First-principles data

Ca6 Mo1 O8 in I4/mmm
functional: r2SCAN+U
maximum phonon wavenumber: 609 cm⁻¹
phonon band center: 315 cm⁻¹
Debye temperature θ_D from the average phonon frequency: 604 K
widest phononic band gap: 0 cm⁻¹
E_ZPE: 58.5 meV atom⁻¹
gravimetric heat capacity at constant volume (298 K): 0.657 J/g·K

Mg1 Rh1 Zr1 in Pnma
functional: r²SCAN
bulk resistivity times mean free path along the axis where the product is largest: 20.0 ×10⁻¹⁶ Ω m²